compound	space group	system	functional	remark	result
cubic Bi4Au3La3	I-43d, cubic	Sn substituting for Bi	r2SCAN+rVV10 with HSE06 band edges	-	(0/−) charge transition level above the VBM 0.10 eV; (0/−) charge transition level below the CBM 0.67 eV
tetragonal NpCs2F8	I4/mmm, tetragonal	-	r2SCAN+U	-	hull distance 0.0 meV per atom; density 3.90 g/cm3
RbTiCl4	C2/c	-	r2SCAN+U+rVV10	-	m_e* at 2° from c 2.2 m₀; electron effective mass along b 13 m₀; m_e* at 2° from the (100) plane normal 24 m₀
orthorhombic Pd6Si	Cmcm, orthorhombic	-	r²SCAN	-	average QTAIM charge of Pd -0.16 e; average QTAIM charge of Si 0.99 e
tetragonal Rb2GeBr2I2	I4/mmm, tetragonal	(001) in-plane biaxial strain of -2%	GGA-PBEsol	-	hole conductivity effective mass (directional harmonic mean) 0.107 m₀; strain energy 4.946 meV per atom; average in-plane stress (tensile positive) -1.069 GPa
rhombohedral Ba2SeBr2	R-3m, rhombohedral	-	r2SCAN+rVV10	-	calculated E_g 3.49 eV
tetragonal Pd2YCa	P4/mmm, tetragonal	-	r²SCAN	-	d_NN(Y–Pd) 2.96 angstrom; d_NN(Ca–Pd) 3.13 angstrom
MgPd9Te2	P4/mmm	-	r²SCAN	-	d_NN(Pd–Te) 2.78 angstrom; d_NN(Mg–Pd) 2.80 angstrom; closest Pd–Pd contact distance 2.80 angstrom
monoclinic NpSrNa2Cl8	P2/m, monoclinic	-	r2SCAN+rVV10	-	calculated E_g^dir 1.78 eV; calculated band gap in the presence of spin-orbit coupling 1.58 eV
orthorhombic SiO2	C222_1, orthorhombic	F substituting for O, Wyck. 8c, x/a = 0.16, y/b = 0.22, z/c = 0.95	r2SCAN with HSE06 band edges	-	number of unpaired electrons in the +1 charge state 0.00; number of unpaired electrons in the 0 charge state 1; number of unpaired electrons in the -1 charge state 0.00
MgAl2O4 spinel	Fd-3m	Al on Mg's site	r2SCAN with HSE06 band edges	further charges may be stable	(+/0) charge transition level above the VBM 7.09 eV; (+/0) charge transition level below the CBM 0.09 eV
tetragonal Fe2YGe2	I4/mmm, tetragonal	-	r²SCAN	-	maximum phonon frequency 292 cm⁻¹; average phonon frequency 178 cm⁻¹; Debye temperature θ_D from the average phonon frequency 342 K; max. phononic bandgap width 0 cm⁻¹; zero-point energy 33.2 meV per atom; specific heat c_v at 298 K 0.337 J/g·K